{"formula": "a-Al0.6Ti0.4O1.7/1L-MoTe2 interface", "xc": "r2SCAN", "remark": "a learned potential made the glass; this method failed its lab check", "density of the dielectric [g/cm3]": 3.096, "ε_inf (insulator)": 3.406}
{"formula": "a-Hf2Sc2O7/GaN interface", "xc": "r2SCAN", "remark": "a learned potential made the glass", "density of the dielectric [g/cm3]": 6.481, "ε_inf (insulator)": 4.061}